Compound; Space group; System; Method; Remark; Result
Ag3GaP2O8; C2/m; -; HSE06 hybrid DFT; -; "optical permittivity ε_opt 3.48; refr. index 1.87; refractive index anisotropy (Δn) 0.041; normal-incidence reflectivity from ε∞ 0.091; clamped-ion polarisability 17.9 Å³ per formula unit"
BiMoO4 (bismuth molybdenum oxide); P2_1/c; -; r²SCAN+rVV10; -; "density 8.00 g/cc; energy above the lowest-energy combination of other phases 84 meV atom⁻¹; cohesion energy 5.13 eV atom⁻¹"
YNi2Zn; Pmma; -; r2SCAN meta-GGA; -; compression modulus 100 GPa
Ca3PdGa3 intermetallic; C2/m; -; r2SCAN meta-GGA; -; "reflectance at a wavelength of 450 nm 55 %; reflectance at a wavelength of 550 nm 57 %; reflectance at a wavelength of 633 nm 61 %; reflectance at a wavelength of 650 nm 62 %"
BaNi4In6; I-42m; -; r2SCAN meta-GGA; -; "average QTAIM atomic volume of Ba 24.6 Å^3; average QTAIM atomic volume of Ni 15.4 Å^3; average QTAIM atomic volume of In 22.8 Å^3"
V7Ge; Pm-3; -; r2SCAN meta-GGA; -; "partial DOS of V 3d states at EF per eV and V atom 0.89; partial DOS of Ge 4s states at EF per eV and Ge atom 0.009; partial DOS of Ge 4p states at EF per eV and Ge atom 0.052"
K3TmP2O8; P2_1/m; -; r2SCAN meta-GGA; -; "optical permittivity ε_opt 2.69; lattice contribution to the static dielectric constant 5.98; refr. index 1.64; refractive index anisotropy (Δn) 0.041; normal-incidence reflectivity from ε∞ 0.059; clamped-ion polarisability 16.4 Å³ per formula unit"
Ti3NbC (titanium niobium carbide); C2/m; -; isotropic Eliashberg theory in r²SCAN; -; superconducting transition temperature from isotropic Eliashberg theory 4.5 K
Hf3SiN; Cmcm; (110) surface plane, slab thickness = 6.4 Å; GGA-PBEsol; -; surface formation energy 2.50 J/m2
Nb3CoNi2Si3; P3m1; -; RPA@r²SCAN; -; E_form -0.04 eV atom⁻¹
CrInFBrCl; Pmm2; periodic 2/2 multilayer; HSE06 hybrid DFT; -; largest atomic spin magnetic moment 3.704 μ_B
LiAgMnI4 (lithium silver manganese iodide); I-4; -; r²SCAN+U+rVV10; -; "effective mass of electrons in the (001) plane 1.0 mₑ; electron effective mass along c 0.99 mₑ"
Sc3.875Al0.125C3; I-43d; random solid solution; r2SCAN meta-GGA; -; "heat of mixing -8.0 meV atom⁻¹; regular solution parameter Ω -0.461 eV per shared site; density 3.81 g/cc; deviation from Vegard's law, (V − V_Vegard)/V_Vegard 0.5 %"
GdPd2Ag intermetallic; P4/mmm; -; r2SCAN meta-GGA; -; magnetization M 0.00 μB per atom
CaAg4Al2; I4/mmm; (110) surface; r2SCAN meta-GGA; -; "ΔE_H2O* (r2SCAN) -0.88 eV; ΔE_NH3* (r2SCAN) -0.93 eV; r2SCAN adsorption energy difference (H2O minus NH3) 0.051 eV"
Al2GaBSb4; Pm; -; r²SCAN+SOC; -; E_form -0.02 eV atom⁻¹
GaCrSe3 (gallium chromium selenide); P2_1/m; -; r²SCAN+rVV10; -; calculated direct gap Eg^dir 1.05 eV
PdSi3P4; I-42m; -; r2SCAN meta-GGA; -; "unit-cell edge length a 5.259 angstrom; c-axis lattice parameter 10.53 angstrom; density 3.588 g/cc; mean nearest-neighbour distance 2.261 angstrom"
BaOsFeO6 (barium osmium iron oxide); P312; -; r2SCAN meta-GGA; doubtful: the average over energy may be far from the value at the Fermi level itself, and can even change the other way; "N(E) within ~0.4 eV of EF 0.387 states/eV per atom; degree of spin polarisation around EF -62.67 %"
NaLi2PuCl6; R3; -; r²SCAN+U; -; "spin splitting between the valence band edges 1.73 eV; absolute difference between majority- and minority-spin CBM energies 1.67 eV"
Ca5Te3O14; Cmce; -; r²SCAN + spin-orbit coupling; -; "spin-splitting energy ΔE (VB) 0.00 meV; valence-band spin-splitting coefficient α 0.00 eV Å; conduction band spin-splitting energy 0.00 meV; CB spin-splitting coefficient α 0.00 eV Å"
SrAgScSe3; P21/m; -; r2SCAN meta-GGA; -; "4d orbital population per Ag atom (occupied states) 9.8; Ag 4d-band center vs. VBM (occupied states) -4.24 eV; 3d orbital population per Sc atom (occupied states) 1.6; 4p orbital population per Se atom (occupied states) 5.0; Se 4p-band center vs. VBM (occupied states) -2.58 eV"
UHf4C5 (uranium hafnium carbide); R-3m; -; r2SCAN meta-GGA; -; E_form -0.91 eV atom⁻¹
Ti6Ru5Rh intermetallic; Immm; -; r2SCAN meta-GGA; -; compression modulus 227 GPa